Computed values

Within HSE06, Al₂ZnS₄ (I4̄, #82) is found to have a volume of the conventional unit cell (14 atoms) of 294.7 Å³.